Formula	Symmetry	Method	Result
MgYSiGe2	P3m1	LDA	cell volume V 102.3 Å³; number of formula units Z 1
Sn2Si7C3	Cm	PBEsol	cell volume V (24 atoms) 390.5 Å³